{"compound": "PtScTaZn", "space_group": "P4mm", "method": "r2SCAN", "unit-cell volume [Å³]": 68.43, "number of formula units Z": 1}
{"compound": "GaZr2", "space_group": "P63/mmc", "method": "vdW-DF-cx", "cell volume V [Å³]": 116.6, "number of formula units Z": 2, "volume per atom [Å³]": 19.43}
{"compound": "ZnTiF6·6H2O", "space_group": "R-3", "method": "r2SCAN+rVV10", "cell volume (hexagonal axes) [Å³]": 748.8, "number of formula units Z": 3}
{"compound": "Ba3Mg2Sr3", "space_group": "C2/m", "method": "r2SCAN", "unit cell volume [Å³]": 806.6, "number of formula units Z": 2}
{"compound": "Mo3Ti2", "space_group": "R-3m", "method": "EAM (force field)", "unit cell volume (hexagonal axes) [Å³]": 244.9, "number of atoms in the cell": 15, "volume per atom [Å³]": 16.33}
{"compound": "InNi2Sn3", "space_group": "Pn-3m", "method": "r2SCAN", "conventional cell volume (Z = 2) [Å³]": 237.7}
{"compound": "omega-phase titanium", "method": "PBE", "unit cell volume (3 atoms) [Å³]": 51.44}
{"compound": "AuClCs2", "space_group": "Cmcm", "method": "PBEsol", "unit cell volume (Z = 4) [Å³]": 640.4}
{"compound": "AlCu2InSe4", "space_group": "P-3m1", "method": "PBE", "unit cell volume [Å³]": 198.8, "number of atoms in the cell": 8}
{"compound": "BaBe(PO4)F", "space_group": "Cc", "method": "r2SCAN", "unit cell volume [Å³]": 398.4, "number of atoms in the cell": 32}
{"compound": "Li4O6PdSb", "space_group": "C2", "method": "r2SCAN", "unit-cell volume [Å³]": 229.9, "number of formula units Z": 2}
{"compound": "BiO6Pb3", "space_group": "R-3", "method": "SevenNet-l3i5 (machine-learned potential)", "unit-cell volume (hexagonal axes, Z = 3) [Å³]": 498.8, "volume per atom [Å³]": 16.63}
{"compound": "AsCaO3", "space_group": "P1", "method": "r2SCAN", "volume of the conventional unit cell [Å³]": 144.5, "number of atoms in the cell": 10, "volume per atom [Å³]": 14.45}
{"compound": "La3Zn3Sn2", "space_group": "Cmcm", "method": "r2SCAN", "cell volume V (Z = 4) [Å³]": 875.5}
{"compound": "LaCo2SiN", "space_group": "Cmcm", "method": "MACE-MPA-0 (machine-learned potential)", "unit cell volume [Å³]": 273.1, "number of atoms in the cell": 20}
{"compound": "Cu2ErGa2", "space_group": "P4/nmm", "method": "r2SCAN", "unit cell volume [Å³]": 164.8, "number of formula units Z": 2}
{"compound": "Ca2LaSe3", "space_group": "Immm", "method": "r2SCAN", "cell volume V [Å³]": 323.0, "number of formula units Z": 2, "volume per atom [Å³]": 26.91}
{"compound": "BRh5Si2", "space_group": "Pbam", "method": "r2SCAN", "cell volume [Å³]": 200.3, "number of atoms in the cell": 16}
{"compound": "CuO4Tc", "space_group": "I41/a", "method": "r2SCAN", "unit-cell volume (24 atoms) [Å³]": 316.3, "volume per atom [Å³]": 13.18}
{"compound": "F8LiN2NaW2", "space_group": "C2", "method": "r2SCAN", "cell volume [Å³]": 383.3, "number of formula units Z": 2, "volume per atom [Å³]": 13.69}
{"compound": "AsSb2Y3", "space_group": "P-3m1", "method": "r2SCAN+rVV10", "unit-cell volume (Z = 1) [Å³]": 166.5, "volume per atom [Å³]": 27.75}
{"compound": "Sr2HfZrO6", "space_group": "I4/m", "method": "PBEsol", "unit cell volume (20 atoms) [Å³]": 271.8}
{"compound": "AuCu3-type YIn3", "space_group": "Pm-3m", "method": "r2SCAN", "unit cell volume (4 atoms) [Å³]": 98.20}
{"compound": "copper selenophosphate", "space_group": "P-43m", "method": "HSE03", "unit cell volume [Å³]": 166.9, "number of formula units Z": 1, "volume per atom [Å³]": 20.86}
{"compound": "InAl2P3", "space_group": "P3m1", "method": "PET-MAD-S 1.6 (machine-learned potential)", "volume of the unit cell [Å³]": 266.4, "number of atoms in the cell": 12}
{"compound": "Ba2FP", "space_group": "C2/m", "method": "r2SCAN", "cell volume [Å³]": 473.4, "number of atoms in the cell": 16}
{"compound": "AsCd3PSe2Sn", "space_group": "Pmm2", "method": "HSEsol", "unit cell volume [Å³]": 215.7, "number of atoms in the cell": 8}
{"compound": "Al4GeSiY2Zn2", "space_group": "Amm2", "method": "PET-OMat-S (machine-learned potential)", "cell volume [Å³]": 371.7, "number of formula units Z": 2, "volume per atom [Å³]": 18.59}
{"compound": "Heusler HfPd2Sn", "space_group": "Fm-3m", "method": "PET-OMat-S (machine-learned potential)", "unit cell volume (Z = 4) [Å³]": 288.3}
{"compound": "Al3InSe4", "space_group": "Cm", "method": "r2SCAN+D3(BJ)", "volume of the unit cell [Å³]": 830.7, "number of atoms in the cell": 32, "volume per atom [Å³]": 25.96}
{"compound": "Al3Ge5Mo4", "space_group": "P1", "method": "r2SCAN", "cell volume V [Å³]": 179.4, "number of atoms in the cell": 12}
{"compound": "Ta2Al", "space_group": "P63/mmc", "method": "HSE06", "unit-cell volume [Å³]": 101.9, "number of atoms in the cell": 6, "volume per atom [Å³]": 16.98}